With DFT-r2SCAN, we obtain for a neutral Al monovacancy in Al1 Ir1 Y1 in Pnma, No. 62 (Al-rich) a formation energy of 2.7 eV.
Calculations on neutral interstitial F in Cr1 F6 Mg1 in P312, No. 149 (24-atom cell, from the pure elements) with DFT-HSE06 (remark: doubtful: it includes the strain energy of another functional's geometry) yield a formation energy of 2.1 eV.
Calculations on a neutral N monovacancy in Ga1 N1 Ru1 Sr2 in P4/mmm, No. 123 (30-atom cell, from the pure elements) with DFT-HSE06 (remark: doubtful: it includes the strain energy of another functional's geometry) yield a formation energy of 3.4 eV.
With DFT-r2SCAN, we obtain for a neutral Ni monovacancy in Hf3 Ni1 Pt2 in C2/c, No. 15 (Ni-rich) a formation energy of 2.0 eV.